Formula; Space group; Functional; Unit-cell volume (12 atoms) [Å³]
GaAl5P3As3; Pmm2; r²SCAN; 259.4